First-principles data

Calculations on K2Fe3(P2O7)2·2H2O [P21/c] with r2SCAN+U yield a Curie Weiss temperature of -1.0 K.

Calculations on KLiPbCl<sub>4</sub> [P2<sub>1</sub>/m] with r2SCAN+rVV10 yield a nearest neighbours (Li–Cl) of 2.27 Å, a nearest neighbours (Pb–Cl) of 2.85 Å and a nearest neighbours (K–Cl) of 3.05 Å.

With hybrid DFT (HSE06), we obtain for rhombohedral aluminum trifluoride an electronic permittivity of 1.91, a refractive index of 1.38, a birefringence of 0.002, a reflectance below the gap of 0.026 and an electronic polarisability of 2.38 Å³ per formula unit. Experiment gives it a refractive index of 1.376.

Calculations on Ba2SrZr2PbO9 [P-3m1] with DFT (PBEsol) yield a volume of 14.7 Å³ per atom.

With DFT (r2SCAN), we obtain for La<sub>5</sub>BiTe<sub>4</sub> [I4/mmm] an electron phonon coupling lambda of 0.36, a three lowest branches share of lambda of 14 %, a superconducting temperature of 0.00 K, a superconducting temperature anisotropic of 0.10 K, a Sommerfeld coefficient with phonon enhancement of 19 mJ/(K² mol of formula units) and a states of both spins at Fermi level of 0.59 per eV per atom.

With r2SCAN with HSE06 band edges, we obtain for a vacancy on the oxygen sublattice in CaGeSiO<sub>5</sub> [C2/c] (on the 8f position with (x, y, z) = (0.19, 0.43, 0.91)) a transition level above valence band (+2/0) of 3.66 eV, a transition level below conduction band (+2/0) of 2.06 eV, a transition level above valence band (0/-1) of 5.32 eV, a transition level below conduction band (0/-1) of 0.40 eV, a transition level above valence band (-1/-2) of 5.49 eV and a transition level below conduction band (-1/-2) of 0.24 eV.

With PET-OMat-S (machine-learned potential), we obtain for Mg2STe [R3m] a mean lattice thermal conductivity at 300 K of 8.444 W/(m K), a lattice thermal conductivity across the c axis at 300 K of 9.352 W/(m K), a lattice thermal conductivity along the c axis at 300 K of 6.628 W/(m K) and a mean lattice thermal conductivity at 300 K with a single isotope of each element of 8.804 W/(m K).

Calculations on lithium orthotitanate [Cmcm] with DFT (r2SCAN) yield an elastic constant (C11) of 166 GPa, an elastic constant (C12) of 41.7 GPa, an elastic constant (C13) of 57.0 GPa, an elastic constant (C22) of 139 GPa, an elastic constant (C23) of 57.2 GPa and an elastic constant (C33) of 167 GPa.

Calculations on Mg<sub>2</sub>FeSbO<sub>6</sub> [R3] with r2SCAN+U yield a magnetic moment of 0.00 μB per atom.

With r2SCAN+SOC, we obtain for holes in the valence band of NbVO<sub>5</sub> [P4/nmm] a highest power factor over relaxation time (300 K) of 32 ×10¹⁰ W/(m K² s), a highest power factor over relaxation time (600 K) of 57 ×10¹⁰ W/(m K² s) and a highest power factor over relaxation time (900 K) of 69 ×10¹⁰ W/(m K² s).

With hybrid DFT (HSE06), we obtain for a gallium atom occupying a tin lattice site adjacent to a gallium atom occupying a tin lattice site in tetragonal rutile tin(IV) oxide (remark: the host may rearrange around Ga_Sn–Ga_Sn(+1)) a transition level above valence band (+1/0) of 0.30 eV and a transition level below conduction band (+1/0) of 2.54 eV.

Calculations on KSrCuH<sub>4</sub> [P2<sub>1</sub>/m] with DFT (r2SCAN) yield an energy above hull of 0.0 meV/atom, a cohesive energy of 2.69 eV/atom and a density of 2.84 g/cm³.

Calculations on electrons in CaMg2SbAs [P3m1] with HSE06+SOC yield a Seebeck coefficient at 900 K (doping 1e+18 per cm³) of -674 μV/K, a Seebeck coefficient at 900 K (doping 1e+19 per cm³) of -476 μV/K, a Seebeck coefficient at 900 K (doping 1e+20 per cm³) of -280 μV/K and a Seebeck coefficient at 900 K (doping 1e+21 per cm³) of -104 μV/K.

Calculations on Ba4SnC3 [P21/m] with DFT (r2SCAN) yield a shear modulus of 14 GPa and a Young's modulus of 36 GPa.

Calculations on RbNpTiO<sub>5</sub> [C2/c] with hybrid DFT (HSE06) yield a calculated least direct gap of 2.73 eV.

With DFT (LDA), we obtain for CoIn [Pm-3m] a volume of 14.2 Å³ per atom.